Simulation summary

hybrid DFT (HSE06) gives LiNbO3-type ZnSnO3 a volume of 11.2 Å³/atom. r2SCAN+rVV10 predicts that Tl4TiS4 (P2_1/c) has a field gradient Vzz (Ti) of 0.86 ×10²¹ V/m², a field gradient's asymmetry (Ti) of 0.63, a quadrupole coupling size (Ti) of 5.12 MHz and a highest NQR line (Ti) of 1.05 MHz. WC gives SrPt4Ag (F-43m) (cell parameters taken from CaPt4Ag) a density of states within about 0.2 eV of the Fermi level of 0.586 states/eV per atom. DFT (r2SCAN) gives the 119Sn Mössbauer spectrum of MgNiIrSn (F-43m) an isomer shift against CaSnO3 or SnO2 (Sn) of 1.13 mm/s and a quadrupole splitting (Sn) of 0.00 mm/s. DFT (r2SCAN) predicts that SrSnTeO6 (P312) has a static dielectric constant of 8.7. DFT (r2SCAN) predicts that BaSr3Sb2O (I4mm) (remark: signs depend on the cell's orientation) has a second-harmonic coefficient (d33) of -13.9 pm/V and a second-harmonic coefficient (d31) of 13.0 pm/V. r2SCAN+U gives CoTaO4 (P2/c) an elastic constant (C46) of 21.3 GPa. r2SCAN+U predicts that AgCrF6 (P-1) (at 300 K) has a lattice thermal conductivity (a) of 3.5 W/(m K), a lattice thermal conductivity (b) of 2.5 W/(m K) and a lattice thermal conductivity (c) of 4.1 W/(m K). r2SCAN+rVV10 with HSE06 band edges gives a holmium substitutional on aluminum (Ho(Al)) in Al2SbAs (I-42d) (optimal growth conditions for forming the defect) a formation energy with Fermi level at valence band top (charge +2) of 2.75 eV, a formation energy with Fermi level at valence band top (charge 0) of 2.04 eV and a formation energy with Fermi level at valence band top (charge -1) of 4.24 eV. r2SCAN+SOC predicts that holes in SrNH (Pnma) has a Seebeck coefficient at 300 K (doping 1e+18 per cm³) of 535 μV/K, a Seebeck coefficient at 300 K (doping 1e+19 per cm³) of 341 μV/K, a Seebeck coefficient at 300 K (doping 1e+20 per cm³) of 178 μV/K and a Seebeck coefficient at 300 K (doping 1e+21 per cm³) of 80 μV/K. DFT (r2SCAN) gives PdAuAl4 (P4/mmm) a daylight through a 10 nm film of 69 %, a width of hyperbolic range of 0.00 eV and a mean interband ε2 from 800 to 2500 nm of 15. r2SCAN+rVV10 gives BaAc2MnS5 (I4/mcm) a mean Bader charge (Ba) of 1.54 e, a mean Bader charge (Mn) of 1.16 e, a mean Bader charge (Ac) of 2.04 e and a mean Bader charge (S) of -1.36 e. DFT (r2SCAN) predicts that Al vacancy in amorphous Zr2Al2O7 (mean over sites) (remark: the same calculation in HSE06 failed its lab check; a learned potential made the glass) has a transition level above valence band (-1/-2) of 1.06 eV, a transition level above valence band (-2/-3) of 1.10 eV and a transition level above valence band (-1/-3) of 1.08 eV. hybrid DFT (HSE06) gives cubic ZnO2 ((001) biaxial strain, ε_∥ = +3%, ε_⊥ = 0) a lowest optical phonon at the zone centre (negative if imaginary) of 123.9 cm⁻¹. r2SCAN+SOC predicts that Fe2NiIr6 (P4_2/mnm) has an orbital moments (spins along c, Fe) of 0.082 μB and an orbital moments (spins along [110], Fe) of 0.084 μB. hybrid DFT (HSE06) gives TiNbVW (F-43m) (+1.5% (001) biaxial strain) a lowest optical phonon at the zone centre (negative if imaginary) of 144.4 cm⁻¹.